film of erbium monosilicide on silicon(001), with C segregated at the interface by r2SCAN meta-GGA => interface energy per unit area 1.14 J/m²
PbBPO5 [P3121] by r2SCAN meta-GGA => 3p orbital population per P atom (occupied states) 1.1, phosphorus 3p band centre (filled states only, valence band top at zero) -5.39 eV, 2p orbital population per O atom (occupied states) 5.0, oxygen 2p band centre (filled states only, valence band top at zero) -3.22 eV
olivine-type Mg₂SiS₄, Al(Si) by r2SCAN with HSE06 band edges (remark: further charges may be stable) => ZPL of the conduction-band-to-defect transition (initial charge state 0) 3.34 eV, relaxation energy for electron capture in charge state 0 0.72 eV, average phonon energy for electron capture in charge state 0 36 meV, lower-bound estimate of the Huang–Rhys parameter S for electron trapping in charge state 0 20.0, classical electron capture barrier for charge state 0 2.39 eV, emission peak energy for radiative electron capture in charge state 0 2.62 eV
Mg₂HgZnSe₄ [I-42m], self-localized electron by r2SCAN+rVV10 (remark: no self-trapped carrier was found) => trapping energy E_trap 0.00 eV